According to HSE06, triclinic FeSb2F12 (space group P-1, #2) has a calculated band gap Eg of 2.91 eV.